Simulation summary

formula, space group, method, remark, result
orthorhombic NiSrO₃, "Pnma, no. 62", r²SCAN+U, -, total magnetic moment 0.00 μB/formula unit
GdAlO3 perovskite, Pnma, HSEsol, in its own antiferromagnetic order, net moment 0.00 μB/formula unit
trigonal Fe₂NiFr₃O₆, "P-3, no. 147", r²SCAN+U, -, total magnetic moment 0.00 μB/formula unit
Heusler SnNi₂Mn, -, revPBE+SOC, -, magnetic moment per formula unit 4.09 μB
monoclinic Hg₂NaF₈, "C2/m, no. 12", r²SCAN+rVV10, -, net magnetic moment 0.00 μB/formula unit
V₂Tm₂O₇ pyrochlore, -, hybrid DFT (HSE06), 4f moments left out, total spin moment per formula unit 2.00 μB
orthorhombic AgNiCa₂, "Imma, no. 74", DFT (r2SCAN), -, net magnetic moment 0.00 μB/formula unit
tetragonal InBe₂CuTe₄, "I-4, no. 82", DFT (r2SCAN), -, magnetic moment 0.00 μB/formula unit
orthorhombic PtCo₂, "Cmcm, no. 63", DFT (r2SCAN), -, magnetic moment 4.31 μB per formula unit
RuGe20Te2, P-3m1, r²SCAN+rVV10, -, magnetic moment 0.00 μB/formula unit
tetragonal CuPtCo₅, "I4mm, no. 107", AM05, another spin order may be lower, magnetic moment per formula unit 8.41 μB
monoclinic MoTaThO₆, "Pc, no. 7", r²SCAN+U+rVV10, -, total magnetic moment 0.00 μB per formula unit